Computed values

According to r2SCAN+rVV10, P-6m2 WC(10-10) on Pnma SrHfO3(010) (remark: this method failed a lab check: work of separation) has a W_sep of 1.48 J/m2.
According to r2SCAN+rVV10, ordered In0.5Ga0.5N (I-42d, no. 122) (temperature: 300) has a c-axis phonon thermal conductivity κph at room temperature (Boltzmann transport equation, r²SCAN meta-GGA) of 61.71 W m⁻¹ K⁻¹.
According to r²SCAN, ZnGaON (Pca21, no. 29) (at 300 K) has a size of cubic forces relative to harmonic forces in per cent for classical thermal motion of 17, a percentage contribution of four-phonon processes to the scattering of heat-carrying phonons of 6 and a percentage of κ_lat carried by phonon coherences of 1.
According to r²SCAN, U2PtSi2 (C2/m, no. 12) has a resistivity–mean free path product along the worst axis of 42.2 ×10⁻¹⁶ Ω m².
According to r²SCAN, CaIrPdGe2 (I-4m2) has an average Bader volume of Ca of 13.5 Å^3, an average Bader volume of Ir of 22.9 Å^3, an average Bader volume of Pd of 19.0 Å^3 and an average Bader volume of Ge of 17.9 Å^3.
According to r²SCAN, La4CoPt (C2/c, no. 15) has an unscreened Drude plasma energy of 1.95 eV, a lowest bare plasma energy over all polarisations of 1.74 eV, an energy of the lowest-lying plasmon of 10.88 eV, a solar absorptance αs (opaque) of 45 %, a T_vis of a 10 nm film of 27 % and an energy width ΔE of the hyperbolic window of 0.00 eV.
At the r2SCAN+rVV10 level, orthorhombic TiSi(210) deposited on tetragonal MoO2(100), fit 3 shows a W_sep of 1.72 J/m2, a shortest distance across the interface of 1.69 Å and a contact potential Vc of -1.70 eV.
At the HSE level, Ba3CuSb2O9 (Cmc21) shows a highest Cu on-site moment magnitude within atom-centered spheres of 0.74 Bohr magnetons.
According to r²SCAN, PbCu2TeO6 (P1, no. 1) has a formation energy from the elements of -0.94 eV/atom.
At the r²SCAN level, PaSnSb (I4/mmm, no. 139) shows a volumetric mass density of 9.64 g/cc, an energy relative to the most stable decomposition products of 5 meV per atom, a cohesive energy per atom of 4.58 eV/atom and a density of states at the Fermi energy of 0.68 per eV per atom.
According to rVV10, Hf4VS8Se2 (Cm, no. 8) has a formation energy from the elements of -1.44 eV/atom.
According to DFT-LDA, TaAu (P4/mmm, no. 123) (3 + 3 superlattice) has a volume of 16.8 Å³/atom.